Calculated properties

r²SCAN shifted to the HSE06 gap run on NaSn in I41/acd finished: n⊥c (λ = 589 nm) = 3.19, refractive index nc at 589 nm = 2.67
r²SCAN+rVV10 shifted to the HSE06 gap run on CdInF3 in C2/m finished: refractive index nc at 589 nm = 1.91, index of refraction for 589 nm light polarized perpendicular to the bc-plane = 2.58, refractive index along the b axis at 589 nm = 2.89
r²SCAN+rVV10 shifted to the HSE06 gap run on K2Pb2Te2Se in C2/m finished: refractive index along the b axis at 589 nm = 2.92, principal refractive index at 589 nm (axis inclined 5° to c) = 2.85, n(589 nm) nearly ⊥ bc = 3.70
r²SCAN shifted to the HSE06 gap + SOC run on bismuth vanadate in C2/c finished: principal refractive index at 589 nm (20° from a) = 2.13, refractive index along the b axis at 589 nm = 2.31, principal refractive index at 589 nm (axis inclined 38° to c) = 2.33; vs experiment: refractive index = 2.51 (at 671 nm, greatest principal value)
r²SCAN shifted to the HSE06 gap run on Al2TeS4 in I4/m finished: n⊥c (λ = 589 nm) = 2.96, refractive index nc at 589 nm = 2.21
r²SCAN+rVV10 shifted to the HSE06 gap run on C20H26O16Zn2 in P-1 finished: principal refractive index at 589 nm (22° from a) = 1.53, 589 nm refractive index along an indicatrix axis inclined at 24° to b = 1.86, principal refractive index at 589 nm (axis inclined 39° to c) = 1.86
r²SCAN+rVV10 shifted to the HSE06 gap run on C7H8N2O3S in P-1 finished: principal refractive index at 589 nm (35° from a) = 1.55, 589 nm refractive index along an indicatrix axis inclined at 44° to b = 1.93, principal refractive index at 589 nm (axis inclined 35° to c) = 2.24
r²SCAN+rVV10 shifted to the HSE06 gap run on KAcSnS4 in P21/m finished: principal refractive index at 589 nm (axis inclined 29° to c) = 2.22, refractive index along the b axis at 589 nm = 2.27, principal refractive index at 589 nm (12° from a) = 2.32
r²SCAN+rVV10 shifted to the HSE06 gap run on BaAg2SnSe2S2 in C2 finished: n(589 nm) nearly ⊥ bc = 2.64, principal refractive index at 589 nm (axis inclined 5° to c) = 2.88, refractive index along the b axis at 589 nm = 2.92
r²SCAN+U shifted to the HSE06 gap run on Sr2GaMoO6 in P21/c finished: refractive index (589 nm, nearly ⊥ ab plane) = 1.79, principal refractive index at 589 nm (6° from a) = 2.03, refractive index along the b axis at 589 nm = 2.01
r²SCAN+rVV10 shifted to the HSE06 gap run on RbLaSiS4 in Pnma finished: refractive index along the a axis at 589 nm = 2.20, refractive index along the b axis at 589 nm = 2.24, refractive index nc at 589 nm = 2.28
r²SCAN+rVV10 shifted to the HSE06 gap run on Tl3La2HoSe6 in C2/m finished: refractive index along the b axis at 589 nm = 2.91, refractive index along the a axis at 589 nm = 2.91, refractive index n for 589 nm light polarised normal to (001) = 2.96
r²SCAN+rVV10 shifted to the HSE06 gap run on KNaCd2Br6 in R3 finished: n⊥c (λ = 589 nm) = 1.96, refractive index nc at 589 nm = 1.97
r²SCAN+rVV10 shifted to the HSE06 gap run on CsCuTeBr6 in C2 finished: refractive index (589 nm, nearly ⊥ ab plane) = 2.27, principal refractive index at 589 nm (8° from a) = 2.70, refractive index along the b axis at 589 nm = 2.82
r²SCAN shifted to the HSE06 gap run on Sr2Bi2O7 in Imma finished: refractive index along the a axis at 589 nm = 2.36, refractive index along the b axis at 589 nm = 2.34, refractive index nc at 589 nm = 2.34
r²SCAN+rVV10 shifted to the HSE06 gap run on C16H15Cl2NO2S in P-1 finished: principal refractive index at 589 nm (axis inclined 21° to c) = 1.71, 589 nm refractive index along an indicatrix axis inclined at 29° to b = 1.75, principal refractive index at 589 nm (33° from a) = 1.96
r²SCAN+rVV10 shifted to the HSE06 gap run on K4CeDy3S8 in R-3m finished: n⊥c (λ = 589 nm) = 2.09, refractive index nc at 589 nm = 1.99
r²SCAN+rVV10 shifted to the HSE06 gap run on LuCmSe3 in Cmcm finished: refractive index along the a axis at 589 nm = 3.54, refractive index along the b axis at 589 nm = 3.17, refractive index nc at 589 nm = 3.12
r²SCAN shifted to the HSE06 gap run on Rb2Pd4U6S17 in P4/mnc finished: n⊥c (λ = 589 nm) = 3.69, refractive index nc at 589 nm = 3.30
r²SCAN+rVV10 shifted to the HSE06 gap run on MgIBr in C2/m finished: principal refractive index at 589 nm (10° from a) = 1.99, principal refractive index at 589 nm (axis inclined 14° to c) = 2.01, refractive index along the b axis at 589 nm = 2.03
r²SCAN+rVV10 shifted to the HSE06 gap run on BaBe2Cl6 in C2/c finished: principal refractive index at 589 nm (28° from a) = 1.70, principal refractive index at 589 nm (axis inclined 20° to c) = 1.71, refractive index along the b axis at 589 nm = 1.72
r²SCAN+rVV10 shifted to the HSE06 gap run on TeSe2 in R-3m finished: n⊥c (λ = 589 nm) = 5.71, refractive index nc at 589 nm = 5.37
r²SCAN shifted to the HSE06 gap run on CaPdGeO5 in C2/c finished: refractive index nc at 589 nm = 2.62, index of refraction for 589 nm light polarized perpendicular to the bc-plane = 2.97, refractive index along the b axis at 589 nm = 3.00
r²SCAN+U shifted to the HSE06 gap run on Na4Y3MoO8 in R-3m finished: n⊥c (λ = 589 nm) = 2.02, refractive index nc at 589 nm = 1.90
r²SCAN+U shifted to the HSE06 gap run on Li4NiSbO6 in C2 finished: principal refractive index at 589 nm (axis inclined 35° to c) = 2.01, 589 nm refractive index along an indicatrix axis inclined at 17° to b = 2.09, principal refractive index at 589 nm (13° from a) = 2.33
r²SCAN+rVV10 shifted to the HSE06 gap run on Na3CePu3S8 in R-3m finished: n⊥c (λ = 589 nm) = 3.08, refractive index nc at 589 nm = 2.27
r²SCAN+U shifted to the HSE06 gap run on Mg2FeTeO6 in P1 finished: principal refractive index at 589 nm (44° from a) = 1.94, 589 nm refractive index along an indicatrix axis inclined at 46° to b = 1.97, principal refractive index at 589 nm (axis inclined 48° to c) = 2.01
r²SCAN+rVV10 shifted to the HSE06 gap run on C18H22N8O2S2 in P-1 finished: n(589 nm) nearly ⊥ bc = 1.56, 589 nm refractive index along an indicatrix axis inclined at 11° to b = 1.94, principal refractive index at 589 nm (axis inclined 28° to c) = 2.04
r²SCAN+U+rVV10 shifted to the HSE06 gap run on CsMnRuCl6 in P312 finished: n⊥c (λ = 589 nm) = 2.11, refractive index nc at 589 nm = 1.80
r²SCAN+rVV10 shifted to the HSE06 gap run on KYZnSe3 in Cmcm finished: refractive index along the a axis at 589 nm = 2.50, refractive index along the b axis at 589 nm = 2.36, refractive index nc at 589 nm = 2.50
r²SCAN+rVV10 shifted to the HSE06 gap run on Tl3InAt4 in I4/mmm finished: n⊥c (λ = 589 nm) = 3.23, refractive index nc at 589 nm = 3.16
r²SCAN shifted to the HSE06 gap run on CuMgGe2O6 in C2/c finished: principal refractive index at 589 nm (axis inclined 39° to c) = 1.79, refractive index along the b axis at 589 nm = 1.81, principal refractive index at 589 nm (51° from a) = 1.85